| crystal | symmetry | case | functional | remark | result | measured |
|---|---|---|---|---|---|---|
| magnesium manganese oxide (MgMn2O4) | Fddd, No. 70 | - | PBEsol+DMFT | - | largest local d moment surviving at long times in the paramagnet 3.895 Bohr magnetons; instantaneous d-shell moment (maximum over sites) 3.971 Bohr magnetons | - |
| vertical BiI3/In2Se3-tet heterostructure of monolayers | - | - | r²SCAN+rVV10 | - | Eb 10.13 meV Å⁻²; interlayer distance d 3.653 Å; interfacial dipole step ΔV -0.02 eV | - |
| vanadium oxide (V6O13) | Cm, No. 8 | - | r²SCAN+U | - | E_f -2.4 eV/atom | V6O13 (C2/m): formation enthalpy -1062 kcal/mol (298 K) |
| Ta3AlC2 MAX phase | - | calculated at 600 K | DFT-r2SCAN | - | cutoff frequency for 50% of the phonon heat transport 119 cm-1; cutoff frequency for 90% of the phonon heat transport 178 cm-1 | - |
| MgPd4Bi intermetallic | C2/m, No. 12 | - | DFT-r2SCAN | - | plasma energy ħω_p 5.33 eV; rms Fermi velocity ⟨v_F²⟩^(1/2) 6.37 ×10⁵ m/s; ρ0 × λ 11.8 ×10⁻¹⁶ Ω m²; smallest principal plasma frequency 4.75 eV; maximum plasma frequency 5.86 eV; product of bulk resistivity and mean free path (ρ0λ) along the optimal axis 10.1 ×10⁻¹⁶ Ω m² | - |
| Ti3CN2 | Immm, No. 71 | - | r²SCAN+DMFT at 600 K with no U on the anions | - | ratio of DMFT to DFT optical spectral weight up to 0.5 eV 94 %; visible light transmittance of a 10 nm metal film (DMFT) 60 %; share of incident solar energy absorbed by a flat surface in DMFT 42.3 %; optical absorption coefficient α at λ = 5000 nm (DMFT) 59.5 per μm; DMFT reflectance at 5000 nm 96 %; paramagnetic gap from the DMFT optics calculation 0.0 eV | - |
| PdRhAl4 intermetallic | P4/nmm, No. 129 | superlattice with a 2 + 2 repeat | DFT-PBEsol | - | E_f -0.6 eV/atom | - |
| nickel palladium selenide (NiPd5Se8) | F-43m, No. 216 | - | DFT-r2SCAN | - | Re(ε) at 633 nm -9.0; imaginary part of the relative permittivity at 633 nm 18 | - |
| NbS2F2 | P-1, No. 2 | - | r²SCAN+rVV10 | - | average on-site harmonic force constant for niobium 450 N/m; average on-site harmonic force constant for sulfur 209 N/m; average on-site harmonic force constant for fluorine 130 N/m | - |
| BaScAl intermetallic | I4/mmm, No. 139 | - | r²SCAN+SOC | doubtful: the average over energy may be far from the value at the Fermi level itself, and can even change the other way | DOS within ~0.2 eV of EF 0.467 states/eV per atom | - |
| Sc2FeGe2 | Pbam | - | DFT-r2SCAN | - | mean net atomic charge of Sc from Bader analysis 1.48 e; mean net atomic charge of Fe from Bader analysis -0.30 e; mean net atomic charge of Ge from Bader analysis -1.34 e | - |
| Li5Mn2CrO8 | C2/m | - | DFT-HSE06 | - | largest magnitude of the magnetisation integrated over one Mn-centred atomic sphere 2.62 Bohr magnetons; largest magnitude of the magnetisation integrated over one Cr-centred atomic sphere 2.40 Bohr magnetons | - |
| Cd2NiO4 | P4122 | temperature: 600, bands: hse06, carriers: holes, doping: 19 | perturbation theory (r²SCAN+U) | - | ε∞ (AMSET input) 8.1 | - |
| indium aluminum oxide (InAlO3) | R-3, No. 148 | in the GaAlO3 lattice | B1WC | - | calculated energy gap 5.2 eV | - |
| LuCu6O8I | Fm-3m | - | r²SCAN+U | - | mass per unit volume 6.86 g/cm^3; energy above the lowest-energy combination of other phases 16 meV per atom; D(EF) 0.23 per eV per atom | - |
| Ca2Sn3 intermetallic | Cmce, No. 64 | - | DFT-r2SCAN | - | bulk resistivity times mean free path along the axis where the product is largest 50.8 ×10⁻¹⁶ Ω m² | - |